Formula, Symmetry, Theory, Result, experiment
Hg1 Yb1, "Pm-3m, No. 221", DFT (r2SCAN), shear elastic modulus 26.6 GPa; Young modulus 68.5 GPa; lateral contraction ratio ν 0.29; density 12.2 g/cc; bulk modulus (K) 53.5 GPa; AU 0.65, -
C1 Hf1 In1 Nb1, "P63mc, No. 186", DFT (r2SCAN), shear elastic modulus 102 GPa; Young modulus 252 GPa, -
As1 Co1 Mn1, "Pnma, No. 62", DFT (r2SCAN), shear elastic modulus 66.8 GPa; Young modulus 161 GPa; lateral contraction ratio ν 0.20; density 7.87 g/cc; bulk modulus (K) 88.0 GPa; AU 0.17, -
chondrodite Mg5Si2O8F2, -, DFT (r2SCAN), shear elastic modulus 78.0 GPa; Young modulus 194 GPa; lateral contraction ratio ν 0.24; density 3.21 g/cc; bulk modulus (K) 124 GPa; AU 0.12, "density = 3.18 g/cm³ (chondrodite, X-ray density)"
In2 Sc1 Te4 Y1, "P2/m, No. 10", r²SCAN+rVV10, shear elastic modulus 23.2 GPa; Young modulus 57.0 GPa; lateral contraction ratio ν 0.23; density 5.73 g/cc; bulk modulus (K) 34.5 GPa; AU 1.4, -
Fe4 Ni3, "P-1, No. 2", r²SCAN+rVV10, shear elastic modulus 65 GPa; Young modulus 175 GPa, -
Pt1 Rh5 Te8, "F-43m, No. 216", DFT (r2SCAN), shear elastic modulus 22.7 GPa; Young modulus 63.3 GPa; lateral contraction ratio ν 0.40; density 8.61 g/cc; bulk modulus (K) 103 GPa; AU 0.68, -
Cu1 Rh4 Sc3, "R-3m, No. 166", DFT (r2SCAN), shear elastic modulus 52.5 GPa; Young modulus 142 GPa; lateral contraction ratio ν 0.35; density 8.21 g/cc; bulk modulus (K) 158 GPa; AU 0.45, -